HSE06 gives Zn<sub>3</sub>TeS<sub>2</sub> (space group No. 119) a magnetization M of 0.0 μB/atom.
r2SCAN gives Sc8MgNi2 (space group C2/m) a magnetization M of 0.0 μB/atom.
r2SCAN+U gives CuCo5O8 (space group R-3m) a magnetization M of 0.0 μB/atom.
r2SCAN predicts that Np<sub>3</sub>PbK<sub>4</sub>O<sub>12</sub> (space group No. 229) has a magnetization M of 0.0 μB/atom.
r2SCAN gives YAg4Sc3S8 (space group P3m1) a magnetization M of 0.0 μB/atom.
r2SCAN+rVV10 predicts that CuSb2F12 (space group P-1) has a magnetization M of 0.0 μB/atom.
r2SCAN predicts that Cu<sub>3</sub>PdNi (space group No. 2) has a magnetization M of 0.0 μB/atom.
r2SCAN+rVV10 gives CaGa2Se2S2 (space group R-3m) a magnetization M of 0.0 μB/atom.
PBE0 gives EuLiPSe<sub>4</sub> (space group No. 40) (remark: in its own antiferromagnetic order) a magnetization M of 0.0 μB/atom.
r2SCAN predicts that UMoO6 (space group P4/nmm) has a magnetization M of 0.0 μB/atom.
r2SCAN gives Ir<sub>8</sub>Ni<sub>3</sub> (space group No. 12) a magnetization M of 0.3 μB/atom.
HSE06 gives InRh<sub>2</sub>Fe (space group No. 225) a magnetization M of 1.2 μB/atom.
r2SCAN+U+rVV10 gives MnF<sub>6</sub> (space group No. 2) a magnetization M of 0.1 μB/atom.
PBEsol gives C15 V<sub>2</sub>Hf (space group No. 227) a magnetization M of 0.0 μB/atom.
r2SCAN gives PdCoSr (space group No. 74) a magnetization M of 0.6 μB/atom.
r2SCAN gives Rh<sub>15</sub>La<sub>5</sub>B<sub>4</sub> (space group No. 123) a magnetization M of 0.0 μB/atom.